AgBr (F-43m) was studied in MACE-MPA-0 (machine-learned potential), where its volume of the conventional unit cell (8 atoms) equals 253.6 Å³.